DFT results

HSE06 run on monoclinic YO(OH) finished: computed minimum direct energy gap = 5.84 eV